compound, symmetry, functional, remark, result
CoTeO3, Pnma, r²SCAN, not the ground state, unit cell volume 240.5 Å³; number of formula units Z 4; volume per atom 12.02 Å³
Ce2PtGa, Amm2, r²SCAN, -, unit cell volume (8 atoms) 199.2 Å³
orthorhombic At, Cmce, r2SCAN+D3(BJ), -, unit cell volume 363.9 Å³; number of atoms in the cell 8; volume per atom 45.49 Å³
triclinic RuCuLa2O6, P-1, r2SCAN+U, -, unit cell volume 125.1 Å³; number of formula units Z 1
Sc4Se4TeS, C2/m, r²SCAN, -, unit cell volume (20 atoms) 502.4 Å³; volume per atom 25.12 Å³
tetragonal Ag2SrLi2, I4/mmm, r²SCAN, -, unit cell volume (Z = 2) 232.0 Å³
rhombohedral AuScF4, R-3m, GGA-PBE, -, "unit cell volume (hexagonal axes, Z = 3) 252.6 Å³; volume per atom 14.03 Å³"
NaSn5, P-421m, PET-OMat-S (machine-learned potential), -, unit cell volume 370.3 Å³; number of atoms in the cell 12